DFT results

At the mBEEF level, Cd incorporated on the Tl sublattice in TaTl2KSe4 [No. 121] (25% Cd substitution) shows a calculated gap between filled and empty levels of 0.000 eV.
At the r²SCAN level, Al3MnSr [No. 221] shows an absorption of a small sphere in water (400 to 700 nm) of 11 μm²/μm³ and an absorption of a small sphere in water (700 to 1350 nm) of 4.3 μm²/μm³.
According to PET-OMAD-S+D3(BJ) (machine-learned potential), HfZrS4 [Cm] has an energy of mixing from ZrS2 and HfS2 in the P63mc structure of 0.569 meV/atom.
At the MACE-MPA-0 (machine-learned potential) level, AlZr3N [No. 63] (uniaxial [001] strain of +1.5%) shows an energy relative to the unstrained cell of 2.277 meV/atom and a uniaxial stress, positive in tension of 2.786 GPa.
According to r²SCAN, SnCu2Zr2 [No. 65] (remark: metallic, and in good metals electrons carry most of the heat) has a bulk over shear modulus of 2.32, a longitudinal sound speed of 4.94 km/s, a transverse sound speed of 2.58 km/s, a mean sound speed of 2.89 km/s, a Debye temperature of 329 K and a minimum lattice thermal conductivity of 0.82 W/(m K).
According to r²SCAN, Al4CoFeY2 [No. 38] has a formation energy of -0.4 eV/atom.
At the DD-r2SCANH level, In5Ga2P7 [No. 44] shows a calculated band gap of 1.7 eV.
At the r2SCAN+rVV10 level, Ca3Rb4Br10 [No. 139] shows a mean electron effective mass of 0.39 m_e.
According to r²SCAN, Zr3Mo2Co2Si2 [P21/m] has a net magnetic moment of 0.0 μB/atom.
According to MS-PBEl, Ag2ZnSnS3Te [Cm] (Cm order with 50% unlike pairs) (remark: doubtful: it includes the strain energy of another functional's geometry) has a formation energy of -0.2 eV/atom.
At the r²SCAN level, ThGe [No. 225] (remark: metallic, and in good metals electrons carry most of the heat) shows a bulk over shear modulus of 1.88, a longitudinal sound speed of 4.16 km/s, a transverse sound speed of 2.32 km/s, a mean sound speed of 2.58 km/s, a Debye temperature of 252 K and a minimum lattice thermal conductivity of 0.53 W/(m K).
According to a dielectric-dependent hybrid + spin-orbit coupling, β-Al0.5Ga1.5O3/β-Al0.25In0.25Ga1.5O3 on β-Ga2O3(001) has an electron barrier from the first layer into the second of -0.346 eV, a calculated first layer's gap of 5.391 eV and a calculated second layer's gap of 5.036 eV.
According to r²SCAN, the (112) surface of ScC [Pnma] has a work function of 3.5 eV.
At the r2SCAN+rVV10 level, Re2S3Se [No. 6] shows a formation energy of -0.4 eV/atom.
At the r²SCAN level, InBiLa2O7 [No. 74] (calculated at 600 K) shows a cubic forces at classical thermal displacements percent of harmonic of 22, a four phonon percent of heat carrying phonons scattering of 13 and a tunnelling percent of conductivity of 21.
According to r²SCAN, Au4Ca2Ba3 [No. 12] has a colour CIELAB (L*) of 82, a colour CIELAB (a*) of -6, a colour CIELAB (b*) of 32 and a colour CIELAB (C*) of 33.